Formula, Symmetry, Method, Result
sodium platinum arsenide (NaPtAs), "P4/nmm, tetragonal", r2SCAN, unit cell volume 126.0 Å³; number of atoms in the cell 6; volume per atom 21.00 Å³
SbSiSe₄, "R3̄m, rhombohedral", r2SCAN+rVV10, cell volume (hexagonal axes) 433.3 Å³; number of formula units Z 3
barium monosilicide, "Cmcm, orthorhombic", PBEsol, unit cell volume 240.3 Å³; number of formula units Z 4
YAl5N6, C2/m, MACE-MPA-0 (machine-learned potential), cell volume (24 atoms) 230.0 Å³; volume per atom 9.584 Å³
iron chromium oxide (FeCr₂O₇), "C2, monoclinic", PBE+U, conventional cell volume (Z = 2) 290.4 Å³
cadmium mercury sulfide (CdHgS₂), "P3m1, trigonal", PET-OMat-S+D3(BJ) (machine-learned potential), cell volume V 102.4 Å³; number of formula units Z 1; volume per atom 25.60 Å³
cadmium tin selenide (Cd₃SnSe₄), "I4̄2m, tetragonal", optPBE-vdW, conventional cell volume (16 atoms) 517.7 Å³; volume per atom 32.35 Å³
platinum nickel germanide (PtNiGe₂), "Pmc2₁, orthorhombic", PET-OMat-S (machine-learned potential), cell volume (Z = 2) 121.9 Å³
NiPdIn2, Fm-3m, r2SCAN, unit cell volume (16 atoms) 261.9 Å³
MoPt2-type VPt₂, -, BEEF-vdW, unit cell volume 89.16 Å³; number of atoms in the cell 6
tin hafnium germanide (SnHfGe₂), "R3m, rhombohedral", PBEsol, unit cell volume (hexagonal axes) 337.8 Å³; number of formula units Z 3; volume per atom 28.15 Å³
terbium silver silicide (TbAg₂Si₂), "I4/mmm, tetragonal", r2SCAN, unit cell volume 183.6 Å³; number of formula units Z 2; volume per atom 18.36 Å³
CaCu5-type LaCo₅, -, PBE, cell volume (Z = 1) 86.99 Å³
Pb3Ge5, C222, PBEsol, cell volume (16 atoms) 373.8 Å³; volume per atom 23.36 Å³
β-cristobalite SiO2, I-42d, BKS (force field), unit cell volume 203.1 Å³; number of formula units Z 4
SrBiO2Cl, Cmcm, r2SCAN+rVV10, cell volume (20 atoms) 392.0 Å³
GeBiSbTe₄, "R3m, rhombohedral", rev-vdW-DF2, volume of the unit cell (hexagonal axes) 670.0 Å³; number of atoms in the cell 21
Nd₅Se₂S₂, "R3̄m, rhombohedral", r2SCAN, "volume of the unit cell (hexagonal axes, Z = 3) 733.3 Å³"
Ge₃Sb₂O₉, "P6₃/m, hexagonal", HSE06, unit-cell volume 441.8 Å³; number of formula units Z 2
TiMo6, Fmmm, PBEsol, unit cell volume 429.9 Å³; number of formula units Z 4
hexagonal close-packed lithium, -, PBE, volume of the conventional unit cell (2 atoms) 40.59 Å³; volume per atom 20.29 Å³
zirconium lead oxide (Zr₆Pb₂O), "P3̄m1, trigonal", PBEsol, cell volume (Z = 1) 178.9 Å³
RhAsSe, "P2₁3, cubic", r2SCAN, unit cell volume (12 atoms) 212.6 Å³
hafnium niobium carbide (Hf₃Nb₃C₄), "P3m1, trigonal", r2SCAN, volume of the conventional unit cell 142.5 Å³; number of atoms in the cell 10; volume per atom 14.25 Å³
ZrNb2Si2C5, P3m1, PBEsol, unit-cell volume 128.8 Å³; number of atoms in the cell 10
Ge₂PtSe₂Te₂, "C2/m, monoclinic", HSE06+D3, volume of the conventional unit cell (14 atoms) 358.9 Å³
Co-Ir-Al compound Co₂IrAl₃, "P4/mmm, tetragonal", r2SCAN, cell volume (6 atoms) 72.44 Å³
Pr-Os-Cd compound Pr₂₃Os₇Cd₄, "P6₃mc, hexagonal", r2SCAN, unit cell volume 1995 Å³; number of atoms in the cell 68
zinc beryllium nitride (ZnBe₂N₂), "P3̄m1, trigonal", PBEsol, unit cell volume 82.70 Å³; number of formula units Z 2
calcium titanium oxide (CaTi₂O₅), "Pmmn, orthorhombic", r2SCANh, unit cell volume (16 atoms) 204.2 Å³
Rb2GeF6, P-3m1, r2SCAN, cell volume (Z = 1) 140.5 Å³
tantalum niobium phosphide (Ta₂NbP₃), "P3m1, trigonal", PBEsol, unit cell volume 224.4 Å³; number of formula units Z 2